Simulation summary

| compound | symmetry | method | result |
|---|---|---|---|
| Hf2PdSi2 | Immm, #71 | DFT-r2SCAN | PDOS(E_F) of hafnium 5d orbitals per eV per atom of Hf 0.75; PDOS(E_F) of palladium 4d orbitals per eV per atom of Pd 0.32; PDOS(E_F) of silicon 3p orbitals per eV per atom of Si 0.17 |
| FeCoPd4 | C2/m, #12 | DFT-r2SCAN | PDOS(E_F) of iron 3d orbitals per eV per atom of Fe 0.51; PDOS(E_F) of cobalt 3d orbitals per eV per atom of Co 0.68; PDOS(E_F) of palladium 4d orbitals per eV per atom of Pd 0.26 |
| La4IrSn8 | Pmm2, #25 | DFT-r2SCAN | PDOS(E_F) of lanthanum 5d orbitals per eV per atom of La 0.57; PDOS(E_F) of lanthanum 4f orbitals per eV per atom of La 0.079; PDOS(E_F) of iridium 5d orbitals per eV per atom of Ir 0.62; PDOS(E_F) of tin 5s orbitals per eV per atom of Sn 0.029; PDOS(E_F) of tin 5p orbitals per eV per atom of Sn 0.37 |
| Tl3Mn2HfSe6 | C2/m, #12 | r²SCAN+rVV10 | PDOS(E_F) of thallium 6s orbitals per eV per atom of Tl 0.095; PDOS(E_F) of thallium 6p orbitals per eV per atom of Tl 0.058; PDOS(E_F) of manganese 3d orbitals per eV per atom of Mn 0.34; PDOS(E_F) of hafnium 5d orbitals per eV per atom of Hf 0.15; PDOS(E_F) of selenium 4p orbitals per eV per atom of Se 0.41 |
| La4FeAu | C2/c, #15 | DFT-r2SCAN | PDOS(E_F) of lanthanum 5d orbitals per eV per atom of La 0.83; PDOS(E_F) of lanthanum 4f orbitals per eV per atom of La 0.092; PDOS(E_F) of iron 3d orbitals per eV per atom of Fe 0.63; PDOS(E_F) of gold 5d orbitals per eV per atom of Au 0.080 |
| WFeCo2 | P4/mmm, #123 | DFT-r2SCAN | PDOS(E_F) of tungsten 5d orbitals per eV per atom of W 0.24; PDOS(E_F) of iron 3d orbitals per eV per atom of Fe 0.35; PDOS(E_F) of cobalt 3d orbitals per eV per atom of Co 0.29 |
| Ca2Rh2In | C2/c, #15 | DFT-r2SCAN | PDOS(E_F) of calcium 3d orbitals per eV per atom of Ca 0.17; PDOS(E_F) of rhodium 4d orbitals per eV per atom of Rh 0.44; PDOS(E_F) of indium 5s orbitals per eV per atom of In 0.091; PDOS(E_F) of indium 5p orbitals per eV per atom of In 0.43 |
| Au2SbAs | R-3m, #166 | DFT-r2SCAN | PDOS(E_F) of gold 5d orbitals per eV per atom of Au 0.14; PDOS(E_F) of antimony 5s orbitals per eV per atom of Sb 0.033; PDOS(E_F) of antimony 5p orbitals per eV per atom of Sb 0.59; PDOS(E_F) of arsenic 4s orbitals per eV per atom of As 0.031; PDOS(E_F) of arsenic 4p orbitals per eV per atom of As 0.66 |